{"formula": "Pd3Te4", "sg": "C2/m", "xc": "Eliashberg theory (on r²SCAN's linear response, with PBEsol's spin-orbit correction)", "electron–phonon coupling constant times mean square phonon energy (r2SCAN, including any spin–orbit correction) [meV²]": 64, "r2SCAN logarithmically averaged phonon energy ħω_log, with the spin-orbit coupling correction if any [meV]": 9.6}